Calculated properties

Task: estimate the r2SCAN result for SnPtSr (space group C2/m).
Answer: formation energy relative to the convex hull 40 meV atom⁻¹, atomisation energy per atom 4.47 eV per atom, DOS at EF 0.42 per eV per atom, unrenormalized Sommerfeld coefficient γ0 2.94 mJ/(mol K²), ρ 8.31 g cm⁻³ and formation energy with SOC -0.868 eV per atom